Calculated properties

formula & space group & method & cell volume V (Z = 1) [Å³] \\
\hline
TaVN2 & P3m1 & DFT (PBE) & 47.81 \\